Computed values

## aluminum iodate (Al(IO3)3) (P63)
r²SCAN results
elastic constant (C11): 92.0 GPa
elastic constant (C12): 20.4 GPa
elastic constant (C13): 30.9 GPa
elastic constant (C33): 38.5 GPa
elastic constant (C44): 27.5 GPa

## PdPt4Sb2 (P4/mmm)
r²SCAN results
elastic constant (C11): 235 GPa
elastic constant (C12): 173 GPa
elastic constant (C13): 145 GPa
elastic constant (C33): 230 GPa
elastic constant (C44): 32.7 GPa
elastic constant (C66): 108 GPa

## C5H7N3O2 (P-1)
r²SCAN+rVV10 results
elastic constant (C24): -2.3 GPa
elastic constant (C25): -0.7 GPa
elastic constant (C26): -1.1 GPa
elastic constant (C34): 12.8 GPa
elastic constant (C35): 10.3 GPa
elastic constant (C36): 2.9 GPa

## Nb5Mo4Au (P4/mmm)
r²SCAN results
elastic constant (C11): 339 GPa
elastic constant (C12): 157 GPa
elastic constant (C13): 153 GPa
elastic constant (C33): 309 GPa
elastic constant (C44): 50.0 GPa
elastic constant (C66): 44.1 GPa

## C12H11CdCl2N5O3 (P-1)
r²SCAN+rVV10 results
elastic constant (C45): 6.0 GPa
elastic constant (C46): -4.9 GPa
elastic constant (C56): -3.9 GPa

## β1-divanadium hydride
r²SCAN results
remark: elastically unstable
elastic constant (C11): 294 GPa
elastic constant (C12): 142 GPa
elastic constant (C13): 173 GPa
elastic constant (C22): 311 GPa
elastic constant (C23): 155 GPa
elastic constant (C33): 294 GPa

## Zn3BeO4 (I-42m)
r²SCAN results
elastic constant (C11): 217 GPa
elastic constant (C12): 142 GPa
elastic constant (C13): 143 GPa
elastic constant (C33): 206 GPa
elastic constant (C44): 88.7 GPa
elastic constant (C66): 89.7 GPa

## Pd4In3Ga (R3)
r²SCAN results
elastic constant (C11): 181 GPa
elastic constant (C12): 101 GPa
elastic constant (C13): 94.7 GPa
elastic constant (C33): 191 GPa
elastic constant (C44): 34.6 GPa
elastic constant (C14): 5.3 GPa